DFT results

## ZnGa₂Te₄(100) with an orthorhombic SrZrO₃(010) overlayer
r2SCAN+rVV10 results
interfacial work of separation: 0.33 J m⁻²
closest atomic contact across the interface: 2.74 Å
interface dipole barrier: -1.10 eV

## tetragonal BaTiO₃(210) with a RbDyS₂(10-14) overlayer
r2SCAN+rVV10 results
interfacial work of separation: 1.43 J m⁻²
closest atomic contact across the interface: 2.26 Å
interface dipole barrier: -0.174 eV

## Sb₂Te₃(0001) with a hexagonal Si₃N₄(10-10) overlayer
r2SCAN+rVV10 results
interfacial work of separation: 0.758 J m⁻²
closest atomic contact across the interface: 2.08 Å
interface dipole barrier: 1.66 eV

## CaF₂(110) with an YMg(110) overlayer
r2SCAN+rVV10 results
remark: this method failed a lab check: work of separation
interfacial work of separation: 1.04 J m⁻²

## tetragonal ZrO₂(101) with a Cu(110) overlayer, fit 2
r2SCAN+rVV10 results
remark: this method failed a lab check: work of separation
interfacial work of separation: 1.08 J m⁻²

## P63/mmc MnBi(10-10) on Fddd Sc2Te3(001)
r2SCAN+rVV10 results
remark: this method failed a lab check: work of separation
interfacial work of separation: 0.89 J m⁻²

## cubic ZrO₂(110) with an AlF₃(01-12) overlayer
r2SCAN+rVV10 results
interfacial work of separation: 0.55 J m⁻²
closest atomic contact across the interface: 2.23 Å
interface dipole barrier: -0.57 eV

## TiTc(111) with a Cu(111) overlayer
r2SCAN+rVV10 results
interfacial work of separation: 3.52 J m⁻²
closest atomic contact across the interface: 2.42 Å
work function of the film minus that of the substrate: 0.558 eV

## P63/mmc BN(0001) on Cmce P(010)
r2SCAN+rVV10 results
interfacial work of separation: 0.365 J m⁻²
closest atomic contact across the interface: 3.43 Å
interface dipole barrier: -0.227 eV

## In(001) with a ScS(100) overlayer
r2SCAN+rVV10 results
interfacial work of separation: 0.892 J m⁻²
closest atomic contact across the interface: 3.03 Å
work function of the film minus that of the substrate: -1.22 eV

## I-42d AgAlSe2(110) on Fm-3m CaO(100)
r2SCAN+rVV10 results
interfacial work of separation: 0.591 J m⁻²
closest atomic contact across the interface: 1.75 Å
interface dipole barrier: 1.70 eV

## ZrSe₂(0001) with a NbRh₃(100) overlayer
r2SCAN+rVV10 results
remark: this method failed a lab check: work of separation
interfacial work of separation: 1.66 J m⁻²

## film of Li(110) on NbC(001)
r2SCAN+rVV10 results
interfacial work of separation: 1.74 J m⁻²
min(W_sep, 2γ_metal): 1.10 J m⁻²
equilibrium wetting angle θ_eq: 0 deg
metal–substrate distance: 1.96 Å

## Bi₂OS₂(001) with an Ir₃Ge₇(100) overlayer
r2SCAN+rVV10 results
remark: this method failed a lab check: work of separation
interfacial work of separation: 0.70 J m⁻²